Computed values

Q: What does r²SCAN+rVV10 give for AlBN₂ in Pm, no. 6?
A: The unit cell volume is 37.63 Å³ and the number of formula units Z is 1.

Task: estimate the r²SCAN result for CoNi₂Os₂Pt₄ in I4/mmm, no. 139.
Answer: unit cell volume 245.2 Å³, number of atoms in the cell 18 and volume per atom 13.62 Å³

Task: estimate the r²SCAN result for Cu₂Cr₃NbS₈ in C2, no. 5.
Answer: unit cell volume 491.4 Å³, number of atoms in the cell 28 and volume per atom 17.55 Å³

Task: estimate the r²SCAN+D3(BJ) result for Al₄Se₃S in P3m1, no. 156.
Answer: unit cell volume 192.9 Å³ and number of formula units Z 1

Task: estimate the DFT-LDA result for ordered Zn₀.₅Cd₀.₅Se₂ in P2₁/c, no. 14.
Answer: unit-cell volume (12 atoms) 259.3 Å³

Task: estimate the SevenNet-l3i5 (machine-learned potential) result for SrY₂S₃ in P-3m1, no. 164.
Answer: volume of the unit cell 138.5 Å³ and number of formula units Z 1

Q: What does r²SCAN+rVV10 give for Mo₃As₅Te₂ in I4/mmm, no. 139?
A: The unit cell volume (40 atoms) is 751.2 Å³.

Task: estimate the GGA-PBEsol result for PdNiPtSi2 in Pmc21.
Answer: volume of the conventional unit cell 131.0 Å³ and number of formula units Z 2

Q: What does optB86b-vdW give for PbBr2 in Pnnm?
A: The conventional cell volume (Z = 2) is 218.5 Å³.

Q: What does r²SCAN+rVV10 give for Rb4ZnP2 in R-3m?
A: The unit cell volume (hexagonal axes) is 787.1 Å³ and the number of formula units Z is 3.

Task: estimate the r²SCAN+rVV10 result for 1T-HfSe₂ in P-3m1, no. 164.
Answer: unit cell volume 75.60 Å³ and number of atoms in the cell 3

Task: estimate the PET-OMAD-S (machine-learned potential) result for PbSnBeSe₃ in I4mm, no. 107.
Answer: unit cell volume 285.7 Å³ and number of formula units Z 2

Q: What does HSE give for BaCu2Al in R-3m?
A: The unit cell volume (hexagonal axes) is 282.9 Å³ and the number of formula units Z is 3.

Q: What does GGA-PBEsol give for LaIrRhSb₂ in P4/nmm, no. 129?
A: The conventional cell volume (10 atoms) is 214.2 Å³.

Task: estimate the r²SCAN+rVV10 result for (SOCl₂)(PO₂Cl₃) in P1, no. 1.
Answer: unit cell volume 224.1 Å³ and number of atoms in the cell 10

Task: estimate the HSE result for defect chalcopyrite CdGa₂Te₄.
Answer: volume of the conventional unit cell 461.0 Å³, number of formula units Z 2 and volume per atom 32.93 Å³

Task: estimate the PET-OMAD-S (machine-learned potential) result for Li₂MgIn in Fm-3m, no. 225.
Answer: conventional cell volume (16 atoms) 292.7 Å³

Q: What does DFT-LDA give for rock-salt PbTe?
A: The unit-cell volume (Z = 4) is 256.6 Å³.

Task: estimate the r²SCAN result for Mn₂Co₃Si in P6₃/mmc, no. 194.
Answer: cell volume V (12 atoms) 146.0 Å³

Task: estimate the DFT-LDA result for Sc2HfIn in P4/mmm.
Answer: unit cell volume (Z = 1) 84.61 Å³

Task: estimate the r²SCAN result for Li₂Gd₃Mg₁₃Ru₂ in P4/mmm, no. 123.
Answer: unit cell volume 445.0 Å³ and number of atoms in the cell 20

Q: What does r²SCAN give for In₃AlNAs₃ in Cm, no. 8?
A: The unit cell volume is 372.2 Å³ and the number of atoms in the cell is 16.

Q: What does r²SCAN give for Na₃NiO₂ in P4₂/mnm, no. 136?
A: The unit-cell volume (Z = 2) is 180.9 Å³.

Q: What does r²SCAN give for TlLa(SO₄)₂ in R-3m, no. 166?
A: The volume of the unit cell (hexagonal axes) is 518.4 Å³, the number of atoms in the cell is 36 and the volume per atom is 14.40 Å³.